Calculated properties

Task: estimate the HISS result for In$_2$ZnSe$_4$ (space group P$\bar{4}$2m).
Answer: unit-cell volume 189.4 Å³ and number of atoms in the cell 7

Task: estimate the SevenNet-l3i5 (machine-learned potential) result for TiZrBa$_2$O$_6$ (space group I4/mmm).
Answer: unit-cell volume 284.0 Å³ and number of formula units Z 2

Task: estimate the PET-OMat-S (machine-learned potential) result for Sn$_3$AuZr$_5$ (space group P6$_3$/mcm).
Answer: unit-cell volume 396.3 Å³, number of atoms in the cell 18 and volume per atom 22.02 Å³

Q: What does PET-MAD-S 1.6 (machine-learned potential) give for MgHfN2 (space group I41/amd)?
A: The unit-cell volume (Z = 4) is 178.1 Å³.

Q: What does PBEsol give for NiAs-type SnPt (space group P6$_3$/mmc)?
A: The unit-cell volume is 80.17 Å³ and the number of atoms in the cell is 4.

Q: What does rev-vdW-DF2 give for Si$_8$C$_7$Ge (space group P3m1)?
A: The unit-cell volume is 191.8 Å³ and the number of atoms in the cell is 16.

Task: estimate the r²SCAN+rVV10 result for TiNaO$_3$ (space group P4mm).
Answer: unit-cell volume (Z = 1) 63.94 Å³

Q: What does PBEsol give for tetragonal WO3 (space group P4/ncc)?
A: The unit-cell volume is 217.8 Å³ and the number of atoms in the cell is 16.

Q: What does EAM (force field) give for W (space group Ibam) (remark: doubtful: it relaxed to a cell whose proportions differ from the given one's by over 8%)?
A: The unit-cell volume (12 atoms) is 205.5 Å³.

Q: What does rVV10 give for YCl (space group P$\bar{3}$m1)?
A: The unit-cell volume (4 atoms) is 111.1 Å³.

Q: What does r²SCAN give for PtPdFe$_2$ (space group Cmmm)?
A: The unit-cell volume is 110.4 Å³ and the number of formula units Z is 2.

Q: What does PBEsol give for Au$_3$AgY$_2$Mg$_2$ (space group I4mm)?
A: The unit-cell volume (Z = 2) is 321.1 Å³.